Simulation summary

R-3 ScCl3(0001) on P63mc ZnO(0001)A | r2SCAN+rVV10 with HSE06 band edges | valence-band offset (ScCl3 minus ZnO) -0.41 eV | conduction-band offset (ScCl3 minus ZnO) 2.22 eV
Pt2ScO6 (P-31m) | r²SCAN | Pt–O nearest-neighbor distance 1.99 Å | Sc–O nearest-neighbor distance 2.13 Å